We ran r2SCAN on Mg4PdSn3 (space group P4/mmm) and found that its Vzz(Pd) is 3.07 ×10²¹ V/m², its EFG asymmetry parameter η at the Pd site is 0.00, its Pd NQCC (absolute value) is 48.9 MHz and its Pd NQR frequency ν_NQR (highest line) is 14.7 MHz.
When a film with its surfaces parallel to the (010) planes of TiSi (about 8 Å thick, with Nb for the outermost Ti) is calculated with r2SCAN+rVV10, the near-Fermi-level density of states (DOS, window half-width ≈ 0.2 eV) is 0.746 states/eV per atom.